Calculated properties

| Compound | Space group | Case | Method | Remark | Result |
|---|---|---|---|---|---|
| Mg4IrAuIn2 | P-6m2 | - | mBEEF | - | volume 19.6 Å3/atom |
| ThFe2Si2 | I4/mmm | - | DFT (r2SCAN) | - | net spin moment 0.00 Bohr magnetons per atom |
| Ni2SbTe2 | P6_3/mmc | - | PBEsol + spin-orbit coupling | - | Drude plasma frequency in the a direction 4.2 eV; ħω_p,c 3.0 eV |
| PrCuAl3(001) | I4mm | top layer Pr, then Al | DFT (r2SCAN) | - | work function φ 2.87 eV |
| Ag2CdSiS2Se2 | Fmm2 | - | PET-OMat-S (machine-learned potential) | - | volume 24.6 Å3/atom |
| Ca2Ir4Ga3Sn | P-4m2 | - | DFT (r2SCAN) | - | mean atoms-in-molecules (AIM) basin volume for Ca 13.5 Å^3; mean atoms-in-molecules (AIM) basin volume for Ir 25.5 Å^3; mean atoms-in-molecules (AIM) basin volume for Ga 14.1 Å^3; mean atoms-in-molecules (AIM) basin volume for Sn 18.8 Å^3 |
| Sr2Rh3PdGa4 | P-4m2 | - | DFT (r2SCAN) | - | strontium 4d density of states at the Fermi energy per eV per strontium atom 0.29; rhodium 4d density of states at the Fermi energy per eV per rhodium atom 0.38; palladium 4d density of states at the Fermi energy per eV per palladium atom 0.10; gallium 4s density of states at the Fermi energy per eV per gallium atom 0.057; gallium 4p density of states at the Fermi energy per eV per gallium atom 0.38 |
| Cs2RbTl3Br6 | C2/m | - | r2SCAN+rVV10 shifted to the HSE06 gap | - | n at 589 nm along the indicatrix axis 37° from the crystallographic c axis 1.90; index of refraction for b-polarized light (589 nm) 1.92; refractive index n at 50° from [100] (λ = 589 nm) 1.93 |
| Cr2Ru5Ir | I4/mmm | - | DFT (r2SCAN) | not the ground state; doubtful | formation energy per atom 0.11 eV/atom |
| P42/nmc ZrO2(100) on F-43m InSb(110) | - | - | r2SCAN+rVV10 with HSE06 band edges | - | valence-band offset (ZrO2 minus InSb) -3.53 eV; conduction-band offset (ZrO2 minus InSb) 2.08 eV |
| C18H24Br4I2S8 | C2/m | - | r2SCAN+rVV10 shifted to the HSE06 gap | - | computed E_onset − E_g 0.12 eV; direct absorption edge (α = 10 μm⁻¹) 1.05 eV; direct optical absorption coefficient α at λ = 589 nm 0.014 per μm; theoretical maximum power conversion efficiency of a 0.5 μm thick solar cell from direct absorption 11.7 % |
| MgIrPtAl | F-43m | - | DFT (r2SCAN) | - | plasma energy 5.59 eV; rms electron group velocity at E_F 7.11 ×10⁵ m/s; ρ_0λ product 14.2 ×10⁻¹⁶ Ω m² |